Formula & Space group & Theory & Result \\
\hline
Bi₅Sb₃ & R3m, no. 160 & MACE-MPA-0 (machine-learned potential) & volume of the conventional unit cell (hexagonal axes, 24 atoms) 849.7 Å³ \\
KSnAs & P6₃mc, no. 186 & LDA & volume of the conventional unit cell (Z = 2) 176.6 Å³ \\